Task: estimate the r²SCAN result for intermetallic La2GaAl5 [Amm2, orthorhombic].
Answer: energy above hull (E_hull) 15 meV/atom, cohesive energy per atom 4.10 eV/atom, electronic DOS g(EF) 0.32 per eV per atom, γ_band 6.08 mJ/(mol K²) and ρ_calc 4.49 g/cc

Q: What does r²SCAN give for intermetallic Mg14MnCu [P-6m2, hexagonal]?
A: The energy above hull (E_hull) is 61 meV/atom, the cohesive energy per atom is 1.90 eV/atom, the electronic DOS g(EF) is 0.37 per eV per atom, the γ_band is 13.9 mJ/(mol K²) and the ρ_calc is 2.27 g/cc.

Task: estimate the r²SCAN result for lanthanum nickel phosphide (LaNiP) [I41md, tetragonal].
Answer: energy above hull (E_hull) 11 meV/atom, cohesive energy per atom 5.26 eV/atom, electronic DOS g(EF) 0.48 per eV per atom, γ_band 3.36 mJ/(mol K²) and ρ_calc 6.63 g/cc

Q: What does r²SCAN give for intermetallic LaFeAl3 [Pm-3m, cubic]?
A: The energy above hull (E_hull) is 89 meV/atom, the cohesive energy per atom is 4.21 eV/atom, the electronic DOS g(EF) is 0.24 per eV per atom, the γ_band is 2.85 mJ/(mol K²) and the ρ_calc is 4.75 g/cc.

Q: What does r²SCAN give for intermetallic La6PdAg [I4/mmm, tetragonal]?
A: The energy above hull (E_hull) is 43 meV/atom, the cohesive energy per atom is 4.07 eV/atom, the electronic DOS g(EF) is 1.24 per eV per atom, the γ_band is 23.44 mJ/(mol K²) and the ρ_calc is 6.79 g/cc.

Q: What does r²SCAN give for intermetallic Sc3Ni2In4 [P-6, hexagonal]?
A: The energy above hull (E_hull) is 0.0 meV/atom, the cohesive energy per atom is 3.98 eV/atom, the electronic DOS g(EF) is 0.26 per eV per atom, the γ_band is 5.58 mJ/(mol K²) and the ρ_calc is 6.84 g/cc.

Task: estimate the r²SCAN result for Cu4MgGa2Al2O4(AsO4)4 [P1, triclinic].
Answer: energy above hull (E_hull) 73 meV/atom, cohesive energy per atom 4.65 eV/atom, electronic DOS g(EF) 0.29 per eV per atom, γ_band 22.4 mJ/(mol K²) and ρ_calc 4.06 g/cc

Task: estimate the r²SCAN result for MgZr2Se4 [P2/m].
Answer: energy above hull (E_hull) 54 meV/atom, cohesive energy per atom 4.82 eV/atom, electronic DOS g(EF) 0.41 per eV per atom, γ_band 6.72 mJ/(mol K²) and ρ_calc 5.41 g/cc

Task: estimate the r²SCAN result for Nb2WMo8 [C2/m].
Answer: energy above hull (E_hull) 16 meV/atom, cohesive energy per atom 6.05 eV/atom, electronic DOS g(EF) 0.48 per eV per atom, γ_band 12.4 mJ/(mol K²), ρ_calc 10.71 g/cc and energy of formation including the spin-orbit interaction -0.055 eV/atom

Task: estimate the r²SCAN result for yttrium platinum silicide (Y3Pt4Si6) [P21/m, monoclinic].
Answer: energy above hull (E_hull) 0.0 meV/atom, cohesive energy per atom 5.95 eV/atom, electronic DOS g(EF) 0.33 per eV per atom, γ_band 10.1 mJ/(mol K²), ρ_calc 8.80 g/cc and energy of formation including the spin-orbit interaction -1.098 eV/atom

Task: estimate the r²SCAN result for Hf2CAs [R3m].
Answer: energy above hull (E_hull) 82 meV/atom, cohesive energy per atom 6.84 eV/atom, electronic DOS g(EF) 0.46 per eV per atom, γ_band 4.40 mJ/(mol K²), ρ_calc 11.62 g/cc and energy of formation including the spin-orbit interaction -1.041 eV/atom

Task: estimate the r²SCAN result for Y2Pd3Ag4 [C2/m].
Answer: energy above hull (E_hull) 66 meV/atom, cohesive energy per atom 4.03 eV/atom, electronic DOS g(EF) 0.41 per eV per atom, γ_band 8.82 mJ/(mol K²) and ρ_calc 9.28 g/cc

Q: What does r²SCAN give for intermetallic Ag6Zn2Ga [C2/c, monoclinic]?
A: The energy above hull (E_hull) is 55 meV/atom, the cohesive energy per atom is 2.54 eV/atom, the electronic DOS g(EF) is 0.26 per eV per atom, the γ_band is 5.58 mJ/(mol K²) and the ρ_calc is 9.46 g/cc.

Q: What does r²SCAN give for intermetallic Sc3PtAl3Sn2 [P-62m, hexagonal]?
A: The energy above hull (E_hull) is 27 meV/atom, the cohesive energy per atom is 4.69 eV/atom, the electronic DOS g(EF) is 0.53 per eV per atom, the γ_band is 11.25 mJ/(mol K²), the ρ_calc is 6.11 g/cc and the energy of formation including the spin-orbit interaction is -0.790 eV/atom.

Q: What does r²SCAN give for intermetallic La2Rh4InSn3 [P-4m2, tetragonal]?
A: The energy above hull (E_hull) is 7 meV/atom, the cohesive energy per atom is 4.96 eV/atom, the electronic DOS g(EF) is 0.68 per eV per atom, the γ_band is 16.1 mJ/(mol K²), the ρ_calc is 8.82 g/cc and the energy of formation including the spin-orbit interaction is -0.784 eV/atom.

Q: What does r²SCAN give for intermetallic Hf2FeAu [P4/mmm, tetragonal]?
A: The energy above hull (E_hull) is 75 meV/atom, the cohesive energy per atom is 5.54 eV/atom, the electronic DOS g(EF) is 0.60 per eV per atom, the γ_band is 5.64 mJ/(mol K²), the ρ_calc is 14.28 g/cc and the energy of formation including the spin-orbit interaction is -0.362 eV/atom.

Q: What does r²SCAN give for barium manganese palladium arsenide (Ba2MnPd3As4) [P-4m2, tetragonal]?
A: The energy above hull (E_hull) is 33 meV/atom, the cohesive energy per atom is 3.96 eV/atom, the electronic DOS g(EF) is 0.40 per eV per atom, the γ_band is 9.4 mJ/(mol K²) and the ρ_calc is 7.36 g/cc.

Q: What does r²SCAN give for Nb3V2W3 [Immm]?
A: The energy above hull (E_hull) is 64 meV/atom, the cohesive energy per atom is 6.58 eV/atom, the electronic DOS g(EF) is 0.83 per eV per atom, the γ_band is 15.60 mJ/(mol K²), the ρ_calc is 12.08 g/cc and the energy of formation including the spin-orbit interaction is 0.000 eV/atom.

Task: estimate the r²SCAN result for intermetallic La5Cu [C2/m, monoclinic].
Answer: energy above hull (E_hull) 33 meV/atom, cohesive energy per atom 3.95 eV/atom, electronic DOS g(EF) 1.14 per eV per atom, γ_band 16.14 mJ/(mol K²) and ρ_calc 6.26 g/cc

Task: estimate the r²SCAN result for calcium scandium boride (CaScB4) [P6/mmm, hexagonal].
Answer: energy above hull (E_hull) 77 meV/atom, cohesive energy per atom 5.71 eV/atom, electronic DOS g(EF) 0.18 per eV per atom, γ_band 2.58 mJ/(mol K²) and ρ_calc 3.20 g/cc

Q: What does r²SCAN give for AgRuSbO6 [C2/c, monoclinic]?
A: The energy above hull (E_hull) is 50 meV/atom, the cohesive energy per atom is 4.19 eV/atom, the electronic DOS g(EF) is 0.03 per eV per atom, the γ_band is 0.54 mJ/(mol K²), the ρ_calc is 6.32 g/cc and the energy of formation including the spin-orbit interaction is -0.988 eV/atom.

Q: What does r²SCAN give for MoNiIr [Imm2]?
A: The energy above hull (E_hull) is 37 meV/atom, the cohesive energy per atom is 6.00 eV/atom, the electronic DOS g(EF) is 0.70 per eV per atom, the γ_band is 4.95 mJ/(mol K²), the ρ_calc is 14.3 g/cc and the energy of formation including the spin-orbit interaction is -0.193 eV/atom.

Task: estimate the r²SCAN result for gadolinium yttrium ruthenium silicide (GdYRu2Si4) [Pm, monoclinic].
Answer: energy above hull (E_hull) 0.0 meV/atom, cohesive energy per atom 5.81 eV/atom, electronic DOS g(EF) 0.38 per eV per atom, γ_band 7.20 mJ/(mol K²) and ρ_calc 6.56 g/cc

Q: What does r²SCAN give for intermetallic RhSn4 [I41/acd, tetragonal]?
A: The energy above hull (E_hull) is 39 meV/atom, the cohesive energy per atom is 3.90 eV/atom, the electronic DOS g(EF) is 0.35 per eV per atom, the γ_band is 4.15 mJ/(mol K²), the ρ_calc is 8.26 g/cc and the energy of formation including the spin-orbit interaction is -0.200 eV/atom.

Task: estimate the r²SCAN result for intermetallic YCo3 [R-3m, rhombohedral].
Answer: energy above hull (E_hull) 42 meV/atom, cohesive energy per atom 4.66 eV/atom, electronic DOS g(EF) 0.88 per eV per atom, γ_band 8.28 mJ/(mol K²) and ρ_calc 7.51 g/cc

Task: estimate the r2SCAN+U result for Ba2Co4O7Cl [P-1, triclinic].
Answer: energy above hull (E_hull) 23 meV/atom, electronic DOS g(EF) 0.30 per eV per atom, γ_band 9.8 mJ/(mol K²) and ρ_calc 5.04 g/cc

Task: estimate the r²SCAN result for intermetallic LaNi2Pt3 [P6/mmm, hexagonal].
Answer: energy above hull (E_hull) 0.0 meV/atom, cohesive energy per atom 5.76 eV/atom, electronic DOS g(EF) 0.76 per eV per atom, γ_band 10.74 mJ/(mol K²), ρ_calc 13.84 g/cc and energy of formation including the spin-orbit interaction -0.704 eV/atom

Q: What does r²SCAN give for ScZnGa2 [P4/mmm]?
A: The energy above hull (E_hull) is 0.0 meV/atom, the cohesive energy per atom is 3.30 eV/atom, the electronic DOS g(EF) is 0.27 per eV per atom, the γ_band is 2.56 mJ/(mol K²) and the ρ_calc is 6.29 g/cc.

Task: estimate the r²SCAN result for intermetallic Sc3Fe7Ga2 [R-3m, rhombohedral].
Answer: energy above hull (E_hull) 46 meV/atom, cohesive energy per atom 4.43 eV/atom, electronic DOS g(EF) 0.57 per eV per atom, γ_band 16.0 mJ/(mol K²) and ρ_calc 6.28 g/cc

Task: estimate the r2SCAN+U+rVV10 result for rubidium silver manganese bromide (RbAg2MnBr6) [P1, triclinic].
Answer: energy above hull (E_hull) 67 meV/atom, electronic DOS g(EF) 0.30 per eV per atom, γ_band 7.2 mJ/(mol K²) and ρ_calc 4.67 g/cc

Q: What does r²SCAN give for Np2CmO6 [P-3m1]?
A: The energy above hull (E_hull) is 21 meV/atom, the cohesive energy per atom is 6.83 eV/atom, the electronic DOS g(EF) is 0.60 per eV per atom, the γ_band is 1.70 ×10⁻⁴ k_B/K per atom, the ρ_calc is 11.32 g/cc and the total magnetic moment is 12 μB per formula unit.

Q: What does r²SCAN give for Nd2RuOsP2O2 [P-4m2, tetragonal] (remark: 4f levels left out)?
A: The energy above hull (E_hull) is 0.0 meV/atom, the electronic DOS g(EF) is 0.23 per eV per atom, the γ_band is 4.40 mJ/(mol K²), the ρ_calc is 8.32 g/cc and the energy of formation including the spin-orbit interaction is -2.097 eV/atom.